NbNi<sub>3</sub> contact to silicon (111) / r²SCAN / interface energy -0.15 J/m^2